Calculated properties

Task: estimate the r2SCAN result for SnTaTiHf (P4mm, tetragonal).
Answer: unit-cell volume 77.62 Å³ and number of formula units Z 1

Task: estimate the LDA result for AlGaIn2S4 (I-4, tetragonal).
Answer: unit-cell volume 363.4 Å³ and number of formula units Z 2

Q: What does PBEsol give for cesium tetraiodomercurate(II) (Cs2HgI4) (P21, monoclinic)?
A: The unit cell volume (14 atoms) is 665.5 Å³.

Q: What does r2SCAN+U give for double perovskite WFeCa2O6?
A: The unit-cell volume (20 atoms) is 236.0 Å³.

Q: What does HSE06 give for Cd2K2SPo2 (C2/m, monoclinic)?
A: The unit cell volume (14 atoms) is 498.2 Å³ and the volume per atom is 35.59 Å³.

Q: What does r2SCAN give for Al2ZrHf (P4/mmm, tetragonal)?
A: The cell volume is 75.64 Å³, the number of formula units Z is 1 and the volume per atom is 18.91 Å³.

Q: What does BEEF-vdW give for Al3InN2Sb2 (Cm, monoclinic)?
A: The unit cell volume is 340.9 Å³ and the number of formula units Z is 2.

Q: What does r2SCAN+U give for Mg9V7O16 (C2/m)?
A: The unit-cell volume is 616.3 Å³ and the number of formula units Z is 2.

Task: estimate the PET-MAD-S 1.6 (machine-learned potential) result for Hf2TiZrO8 (C222, orthorhombic).
Answer: unit-cell volume 323.0 Å³ and number of formula units Z 2

Task: estimate the PET-MAD-S 1.6 (machine-learned potential) result for BaPdAlGa (R3m).
Answer: cell volume (hexagonal axes, Z = 3) 302.0 Å³

Task: estimate the r2SCAN+U result for VNaF3 (Imma, orthorhombic).
Answer: volume of the conventional unit cell 250.2 Å³ and number of atoms in the cell 20

Q: What does r2SCAN give for potassium tetratungstate (K2W4O13) (C2, monoclinic)?
A: The unit cell volume is 586.7 Å³ and the number of atoms in the cell is 38.